DFT results

formula  symmetry  functional  result
praseodymium magnesium silicide (PrMgSi2)  #141  r2SCAN  E_hull 0.0 meV/atom; D(EF) 0.20 per eV per atom; bare linear specific-heat coefficient γb 1.92 mJ/(mol K²); crystallographic density Dx 4.35 g/cm3
cerium bismuth telluride (Ce3BiTe2)  #164  r²SCAN+rVV10  E_hull 1 meV/atom; cohesive energy (E_coh) 4.95 eV atom⁻¹; D(EF) 0.81 per eV per atom; bare linear specific-heat coefficient γb 11.46 mJ/(mol K²); crystallographic density Dx 7.25 g/cm3; formation energy with SOC -1.500 eV atom⁻¹
La2CoN3  Immm  r2SCAN  E_hull 0.0 meV/atom; cohesive energy (E_coh) 5.56 eV atom⁻¹; D(EF) 0.25 per eV per atom; bare linear specific-heat coefficient γb 3.48 mJ/(mol K²); crystallographic density Dx 7.10 g/cm3
La4IrPtI2  P2/m  r²SCAN+rVV10  E_hull 0.0 meV/atom; cohesive energy (E_coh) 5.49 eV atom⁻¹; D(EF) 0.60 per eV per atom; bare linear specific-heat coefficient γb 11.36 mJ/(mol K²); crystallographic density Dx 7.74 g/cm3; formation energy with SOC -1.276 eV atom⁻¹
NiSnBi intermetallic  #166  r²SCAN+rVV10  E_hull 101 meV/atom; cohesive energy (E_coh) 3.70 eV atom⁻¹; D(EF) 0.32 per eV per atom; bare linear specific-heat coefficient γb 2.28 mJ/(mol K²); crystallographic density Dx 9.38 g/cm3; formation energy with SOC -0.045 eV atom⁻¹
PtAu2Zn8 intermetallic  #12  r2SCAN  E_hull 104 meV/atom; cohesive energy (E_coh) 2.38 eV atom⁻¹; D(EF) 0.25 per eV per atom; bare linear specific-heat coefficient γb 6.5 mJ/(mol K²); crystallographic density Dx 10.64 g/cm3; formation energy with SOC -0.175 eV atom⁻¹
nickel palladium telluride (Ni2PdTe2)  #15  r2SCAN  E_hull 117 meV/atom; cohesive energy (E_coh) 3.71 eV atom⁻¹; D(EF) 0.63 per eV per atom; bare linear specific-heat coefficient γb 7.50 mJ/(mol K²); crystallographic density Dx 8.89 g/cm3; formation energy with SOC -0.114 eV atom⁻¹
ZrTa2Ga4 intermetallic  #139  r2SCAN  E_hull 39 meV/atom; cohesive energy (E_coh) 5.13 eV atom⁻¹; D(EF) 0.21 per eV per atom; bare linear specific-heat coefficient γb 3.36 mJ/(mol K²); crystallographic density Dx 10.26 g/cm3; formation energy with SOC -0.428 eV atom⁻¹
ScAgGa2 intermetallic  #62  r2SCAN  E_hull 5 meV/atom; cohesive energy (E_coh) 3.61 eV atom⁻¹; D(EF) 0.13 per eV per atom; bare linear specific-heat coefficient γb 1.20 mJ/(mol K²); crystallographic density Dx 6.94 g/cm3
Mn2PtAu4  C2/m  r2SCAN  E_hull 60 meV/atom; cohesive energy (E_coh) 3.99 eV atom⁻¹; D(EF) 0.31 per eV per atom; bare linear specific-heat coefficient γb 5.04 mJ/(mol K²); crystallographic density Dx 15.76 g/cm3; formation energy with SOC -0.305 eV atom⁻¹
Sr4Ca  R-3m  r2SCAN  E_hull 11 meV/atom; cohesive energy (E_coh) 1.85 eV atom⁻¹; D(EF) 0.83 per eV per atom; bare linear specific-heat coefficient γb 9.75 mJ/(mol K²); crystallographic density Dx 2.39 g/cm3
Ti2FeIr2CuAl2  #115  r2SCAN  E_hull 2 meV/atom; cohesive energy (E_coh) 5.68 eV atom⁻¹; D(EF) 0.47 per eV per atom; bare linear specific-heat coefficient γb 8.88 mJ/(mol K²); crystallographic density Dx 9.91 g/cm3; formation energy with SOC -0.751 eV atom⁻¹
Zr2Ti4In3 intermetallic  #12  r2SCAN  E_hull 82 meV/atom; cohesive energy (E_coh) 4.35 eV atom⁻¹; D(EF) 0.59 per eV per atom; bare linear specific-heat coefficient γb 12.51 mJ/(mol K²); crystallographic density Dx 6.58 g/cm3
lanthanum copper germanide (La8CuGe5)  #82  r2SCAN  E_hull 42 meV/atom; cohesive energy (E_coh) 4.70 eV atom⁻¹; D(EF) 0.68 per eV per atom; bare linear specific-heat coefficient γb 22.3 mJ/(mol K²); crystallographic density Dx 6.25 g/cm3
TiNi2Ga5  I4/mmm  r2SCAN  E_hull 54 meV/atom; cohesive energy (E_coh) 3.92 eV atom⁻¹; D(EF) 0.28 per eV per atom; bare linear specific-heat coefficient γb 5.20 mJ/(mol K²); crystallographic density Dx 7.81 g/cm3
TiZnSn intermetallic  #38  r2SCAN  E_hull 62 meV/atom; cohesive energy (E_coh) 3.36 eV atom⁻¹; D(EF) 0.44 per eV per atom; bare linear specific-heat coefficient γb 3.12 mJ/(mol K²); crystallographic density Dx 7.26 g/cm3; formation energy with SOC -0.224 eV atom⁻¹
CoPt6Zn intermetallic  #123  r2SCAN  E_hull 0.0 meV/atom; cohesive energy (E_coh) 5.29 eV atom⁻¹; D(EF) 0.76 per eV per atom; bare linear specific-heat coefficient γb 14.32 mJ/(mol K²); crystallographic density Dx 18.39 g/cm3; formation energy with SOC -0.236 eV atom⁻¹
Hf2TiFe intermetallic  #44  r2SCAN  E_hull 78 meV/atom; cohesive energy (E_coh) 5.55 eV atom⁻¹; D(EF) 0.71 per eV per atom; bare linear specific-heat coefficient γb 6.72 mJ/(mol K²); crystallographic density Dx 10.8 g/cm3; formation energy with SOC -0.044 eV atom⁻¹
ordered Ba0.5Ca0.5RhIn2  #38  r2SCAN  E_hull 26 meV/atom; cohesive energy (E_coh) 3.66 eV atom⁻¹; D(EF) 0.46 per eV per atom; bare linear specific-heat coefficient γb 4.32 mJ/(mol K²); crystallographic density Dx 7.26 g/cm3
thallium lanthanum telluride (TlLa5Te4)  #87  r²SCAN+rVV10  E_hull 0.0 meV/atom; cohesive energy (E_coh) 4.96 eV atom⁻¹; D(EF) 0.46 per eV per atom; bare linear specific-heat coefficient γb 10.9 mJ/(mol K²); crystallographic density Dx 6.86 g/cm3; formation energy with SOC -1.623 eV atom⁻¹
strontium scandium sulfide (Sr2ScS3)  #164  r2SCAN  E_hull 89 meV/atom; cohesive energy (E_coh) 5.01 eV atom⁻¹; D(EF) 0.32 per eV per atom; bare linear specific-heat coefficient γb 4.50 mJ/(mol K²); crystallographic density Dx 3.72 g/cm3
hafnium zirconium nitride (Hf2ZrN)  #65  r2SCAN  E_hull 6 meV/atom; cohesive energy (E_coh) 6.84 eV atom⁻¹; D(EF) 0.40 per eV per atom; bare linear specific-heat coefficient γb 3.72 mJ/(mol K²); crystallographic density Dx 10.87 g/cm3; formation energy with SOC -1.042 eV atom⁻¹
Ba2AgAs3  Fmmm  r²SCAN+rVV10  E_hull 96 meV/atom; cohesive energy (E_coh) 3.68 eV atom⁻¹; D(EF) 0.28 per eV per atom; bare linear specific-heat coefficient γb 4.02 mJ/(mol K²); crystallographic density Dx 5.97 g/cm3
SrAu4In intermetallic  #216  r2SCAN  E_hull 91 meV/atom; cohesive energy (E_coh) 3.43 eV atom⁻¹; D(EF) 0.56 per eV per atom; bare linear specific-heat coefficient γb 7.92 mJ/(mol K²); crystallographic density Dx 12.85 g/cm3; formation energy with SOC -0.449 eV atom⁻¹
Ca2Au2Bi intermetallic  #127  r²SCAN+rVV10  E_hull 41 meV/atom; cohesive energy (E_coh) 3.72 eV atom⁻¹; D(EF) 0.31 per eV per atom; bare linear specific-heat coefficient γb 3.70 mJ/(mol K²); crystallographic density Dx 9.24 g/cm3; formation energy with SOC -0.789 eV atom⁻¹
CrV2Se4S2  P3m1  r²SCAN+rVV10  E_hull 133 meV/atom; cohesive energy (E_coh) 4.16 eV atom⁻¹; D(EF) 0.25 per eV per atom; bare linear specific-heat coefficient γb 5.22 mJ/(mol K²); crystallographic density Dx 4.88 g/cm3
vanadium rhodium carbide (V3RhC)  #12  r2SCAN  E_hull 113 meV/atom; cohesive energy (E_coh) 5.82 eV atom⁻¹; D(EF) 0.83 per eV per atom; bare linear specific-heat coefficient γb 9.75 mJ/(mol K²); crystallographic density Dx 7.38 g/cm3
Ba4PIBr2  #10  r²SCAN+rVV10  E_hull 34 meV/atom; cohesive energy (E_coh) 3.90 eV atom⁻¹; D(EF) 0.41 per eV per atom; bare linear specific-heat coefficient γb 7.68 mJ/(mol K²); crystallographic density Dx 4.83 g/cm3; formation energy with SOC -1.786 eV atom⁻¹
Mg4NiAg2  R-3m  r2SCAN  E_hull 83 meV/atom; cohesive energy (E_coh) 2.55 eV atom⁻¹; D(EF) 0.38 per eV per atom; bare linear specific-heat coefficient γb 6.30 mJ/(mol K²); crystallographic density Dx 4.76 g/cm3
Fe2Al9 intermetallic  #14  r2SCAN  E_hull 35 meV/atom; cohesive energy (E_coh) 3.92 eV atom⁻¹; D(EF) 0.31 per eV per atom; bare linear specific-heat coefficient γb 7.9 mJ/(mol K²); crystallographic density Dx 3.57 g/cm3
Y3CO2  Immm  r2SCAN  E_hull 0.0 meV/atom; cohesive energy (E_coh) 6.67 eV atom⁻¹; D(EF) 0.20 per eV per atom; bare linear specific-heat coefficient γb 2.82 mJ/(mol K²); crystallographic density Dx 5.84 g/cm3
yttrium aluminum silicide (Y2AlSi2)  #127  r2SCAN  E_hull 9 meV/atom; cohesive energy (E_coh) 5.00 eV atom⁻¹; D(EF) 0.28 per eV per atom; bare linear specific-heat coefficient γb 3.35 mJ/(mol K²); crystallographic density Dx 4.28 g/cm3